First-principles data

GaNbO4 (space group I41md) | PET-MAD-S 1.6 (machine-learned potential) | softest optical mode frequency at q = 0 (negative if unstable) 60.23 cm-1
Cr₃MnAl₂ (space group P4mm), on the lattice of Cr3MnGa2 | GGA-PBEsol | softest optical mode frequency at q = 0 (negative if unstable) 164.9 cm-1
RuNi₃Ge₂ (space group P4mm) | PET-OMat-S (machine-learned potential) | softest optical mode frequency at q = 0 (negative if unstable) 102.8 cm-1
NaCrTiS₄ (space group Cm), at 10 GPa | HSE06 hybrid DFT | softest optical mode frequency at q = 0 (negative if unstable) 113.0 cm-1
Co₂Pt₈ZnCd (space group I4/mmm), at 10 GPa | MACE-MPA-0 (machine-learned potential) | softest optical mode frequency at q = 0 (negative if unstable) 62.43 cm-1
RbCeS₂ (space group R3̄m), -1.2% uniaxial strain along [1-100] | GGA-PBEsol | softest optical mode frequency at q = 0 (negative if unstable) 71.43 cm-1
CaMgPH (space group R3̄m) | HSE06 hybrid DFT | softest optical mode frequency at q = 0 (negative if unstable) 124.8 cm-1
L12 Ni₃Sn, +1.5% biaxial strain in the (001) plane | HSE12 | softest optical mode frequency at q = 0 (negative if unstable) 133.9 cm-1
B2 RuAl (space group Pm-3m), -0.75% biaxial strain in the (110) plane | HSE06 hybrid DFT | softest optical mode frequency at q = 0 (negative if unstable) 314.5 cm-1
Pb2CdSn3S6 (space group C2/m) | GGA-PBEsol | softest optical mode frequency at q = 0 (negative if unstable) 15.81 cm-1
beta-ZnMoO₄, +3% uniaxial strain along [001] | r2SCAN meta-GGA | softest optical mode frequency at q = 0 (negative if unstable) 82.10 cm-1
AuCu₂Sn (space group P3m1) | r2SCAN meta-GGA | softest optical mode frequency at q = 0 (negative if unstable) 35.84 cm-1
HfAgZn₂ (space group Fm3̄m) | PBEsol+SOC | softest optical mode frequency at q = 0 (negative if unstable) 115.2 cm-1
TiTa₂WS₈ (space group P2/m) | rVV10 | softest optical mode frequency at q = 0 (negative if unstable) 28.24 cm-1
Ca₂Cd₃Se₄Te (space group Cm), +2.25% uniaxial strain along [100] | HSE06 hybrid DFT | softest optical mode frequency at q = 0 (negative if unstable) 25.16 cm-1
Zr₂TiSe₆ (space group C2/m) | r2SCAN+rVV10 | softest optical mode frequency at q = 0 (negative if unstable) 29.68 cm-1
ordered HgSe₀.₂Te₀.₈ (space group I4̄m2) | Stillinger-Weber (force field) | softest optical mode frequency at q = 0 (negative if unstable) 29.92 cm-1
Cu₂TiAs₂ (space group P3̄m1), on the lattice of Cu2HfAs2 | HSE06 hybrid DFT | softest optical mode frequency at q = 0 (negative if unstable) 83.03 cm-1
Y3Zr2N4 (space group P-3m1) | PET-OMAD-S (machine-learned potential) | softest optical mode frequency at q = 0 (negative if unstable) 58.65 cm-1
Ag3CuSe2 (space group R32) | SevenNet-l3i5 (machine-learned potential) | softest optical mode frequency at q = 0 (negative if unstable) 41.80 cm-1
Ti₂SnN (space group R3̄m) | PET-OMAD-S (machine-learned potential) | softest optical mode frequency at q = 0 (negative if unstable) 85.14 cm-1
KZn₂BO₃Cl₂ (space group R32), -0.75% biaxial strain in the (0001) plane | PBE0 | softest optical mode frequency at q = 0 (negative if unstable) 45.00 cm-1
ZrGe (space group Cmcm), -1.5% biaxial strain in the (001) plane | HSE12 | softest optical mode frequency at q = 0 (negative if unstable) 109.4 cm-1
Li₂LaInO₄ (space group I4̄2m) | MACE-MPA-0 (machine-learned potential) | softest optical mode frequency at q = 0 (negative if unstable) 140.0 cm-1